Q: What does r2SCAN meta-GGA give for GaBiO$_3$ (space group Pcca)?
A: The shear modulus is 44 GPa and the Young's modulus is 114 GPa.

Task: estimate the HSE06 hybrid DFT result for MnCrVTi(110) (space group P4mm) (film 4.1 angstroms in thickness) (remark: doubtful: a missing or small moment may come from starting with too little spin, or none).
Answer: density of states within about 0.2 eV of the Fermi level 0.871 states/eV per atom

Q: What does GGA-PBEsol give for PdCsCl$_3$ (space group C2/m) (in the CsPdBr$_3$ lattice) (remark: without LO-TO splitting)?
A: The top optical phonon is 342 cm⁻¹.

Task: estimate the r2SCAN meta-GGA result for LiRuTeO6 (space group P42nm).
Answer: nearest neighbours (Te–O) 1.91 Å, nearest neighbours (Ru–O) 1.92 Å and nearest neighbours (Li–O) 2.03 Å

Task: estimate the r2SCAN+rVV10 result for PtZrHfS$_6$ (space group Cm).
Answer: volume 21.4 Å³ per atom

Task: estimate the HSE06 hybrid DFT result for PuB$_3$H$_{12}$ (space group Fm$\bar{3}$c).
Answer: calculated band gap 3.20 eV

Q: What does HSE06 hybrid DFT give for HgLiRbF$_6$(11$\bar{2}$0) (space group P312) (film 5.4 angstroms in thickness)?
A: The calculated band gap is 1.59 eV.

Task: estimate the r2SCAN meta-GGA result for AlIr$_2$Sc (space group P4/mmm).
Answer: colour CIELAB (L*) 75, colour CIELAB (a*) -1, colour CIELAB (b*) 1 and colour CIELAB (C*) 2

Task: estimate the r2SCAN meta-GGA result for InBaGe (space group P6$_3$/mmc) (remark: metallic, and in good metals electrons carry most of the heat).
Answer: bulk over shear modulus 1.44, longitudinal sound speed 3.66 km/s, transverse sound speed 2.20 km/s, mean sound speed 2.43 km/s, Debye temperature 229 K and minimum lattice thermal conductivity 0.45 W/(m K)

Q: What does GGA-PBEsol give for Cu$_3$CsSSe (space group P3m1)?
A: The lowest optical phonon at the zone centre (negative if imaginary) is 58.07 cm⁻¹, the mean electronic relative permittivity is 5.668 and the long-wavelength refractive index (mean over directions) is 2.381.

Q: What does r2SCAN meta-GGA give for ZnIr$_4$Zr$_2$Sc (space group R$\bar{3}$m)?
A: The permittivity at 633 nm (ε1) is 2.4 and the permittivity at 633 nm (ε2) is 15.

Q: What does PBEsol+DMFT give for AgCoBa$_2$N (space group P4/mmm)?
A: The largest lasting moment of a d shell in the paramagnet is 1.044 μB, the largest instantaneous moment of a d shell is 1.786 μB and the mass enhancement of the quasiparticles is 2.632.

Q: What does r2SCAN meta-GGA give for Pd$_6$Ti$_3$CaSr$_2$Sb$_6$(0001) (space group P$\bar{3}$m1)?
A: The surface energy is 0.81 J/m².

Q: What does PET-OMat-S (machine-learned potential) give for ZrHf$_3$CN$_3$ (space group Pm$\bar{3}$m)?
A: The lowest optical phonon at the zone centre (negative if imaginary) is 146.9 cm⁻¹.

Task: estimate the rVV10 result for CoCsS$_2$ (space group R3m).
Answer: calculated band gap 0.76 eV

Task: estimate the AM05 result for Ni on the Ti site in NiAs-type titanium monoselenide (space group P6$_3$/mmc) (1-in-18 replacement) (remark: doubtful: it includes the strain energy of another functional's geometry).
Answer: substitution energy 2.33 eV

Q: What does r2SCAN+rVV10 give for FrICl6 (space group R-3m)?
A: The elastic constant (C11) is 24.5 GPa, the elastic constant (C12) is 9.5 GPa, the elastic constant (C13) is 5.5 GPa, the elastic constant (C33) is 33.6 GPa, the elastic constant (C44) is 2.9 GPa and the elastic constant (C14) is -0.9 GPa.

Q: What does r2SCAN+rVV10 shifted to the HSE06 gap give for NpLiBr$_4$ (space group Imma)?
A: The onset of direct absorption at 1 per μm is 4.03 eV, the calculated onset above band gap is 0.53 eV, the onset of direct absorption at 10 per μm is 4.30 eV, the direct absorption at 589 nm is 0.00 per μm and the efficiency of an ideal solar cell 0.5 μm thick by direct absorption is 0.5 %.

Task: estimate the r2SCAN meta-GGA result for Sc$_3$GdO$_6$ (space group Pc).
Answer: density 5.30 g/cm³, energy above competing phases 37 meV/atom and cohesive energy 7.11 eV/atom

Q: What does r2SCAN meta-GGA give for WPd6Ga (space group P4/mmm)?
A: The absorption of a small sphere in water (400 to 700 nm) is 9.3 μm²/μm³ and the absorption of a small sphere in water (700 to 1350 nm) is 2.8 μm²/μm³.

Q: What does r2SCAN+rVV10 and r2SCAN give for LaSiTe3 (space group P21/c)?
A: The strongest infrared line is 134 cm-1, the strongest infrared line's intensity is 156 km/mol, the total infrared intensity is 995 km/mol and the highest polar longitudinal frequency is 386 cm-1.

Q: What does HSE06 hybrid DFT give for titanium tellurite (TiTe$_3$O$_8$) (space group Ia$\bar{3}$)?
A: The calculated band gap is 4.19 eV.

Task: estimate the r2SCAN+rVV10 with HSE06 band edges result for tetragonal SnO$_2$(100) on top of cubic SrTe(100).
Answer: valence offset (film less substrate) -2.71 eV and conduction offset (film less substrate) -2.05 eV

Q: What does r2SCAN+rVV10 give for AgSeS$_5$ (space group P$\bar{1}$)?
A: The mean Bader charge (Ag) is 0.46 e, the mean Bader charge (Se) is -0.10 e and the mean Bader charge (S) is -0.07 e.

Task: estimate the r2SCAN+U shifted to the HSE06 gap result for CaTiO$_5$P (space group C2/c).
Answer: refractive index at long wavelengths 1.80, electronic permittivity 3.24, refractive index at 589 nm 1.83, birefringence at long wavelengths 0.162, birefringence at 589 nm 0.181 and Abbe number 41

Task: estimate the GGA-PBEsol result for Zr$_2$SrBaO$_6$ (space group Amm2) (biaxial ε$_∥$ = -1%, (100) plane).
Answer: energy relative to the unstrained cell 3.490 meV/atom and mean in-plane stress, positive in tension -3.693 GPa

Q: What does r2SCAN meta-GGA give for ZnFeMnN (space group R3m)?
A: The electrons per atom (filled shells, N 2p) is 4.4 and the band centre from the Fermi level (filled shells, N 2p) is -6.08 eV.

Q: What does r2SCAN meta-GGA give for Rh$_3$ZrHf$_2$ (space group P4/mmm)?
A: The states at the Fermi level is 0.81 per eV per atom.

Q: What does HSE06 hybrid DFT give for EuIr2P2 (space group P3221)?
A: The calculated band gap is 0.70 eV.

Q: What does r2SCAN meta-GGA give for Na2CoSe2 (space group Ibam)?
A: The energy above hull is 0.0 meV/atom, the cohesive energy is 3.29 eV/atom and the density is 3.81 g/cm³.

Q: What does r2SCAN meta-GGA give for ZnPtIrHf (space group I$\bar{4}$m2)?
A: The bulk modulus is 216 GPa.

Task: estimate the r2SCAN meta-GGA result for melilite-type Be$_2$Pr$_2$GeO$_7$.
Answer: shear modulus 81.6 GPa, Young's modulus 209 GPa, Poisson ratio 0.28, density 5.62 g/cm³, hydrostatic bulk modulus 156 GPa and universal anisotropy index 0.02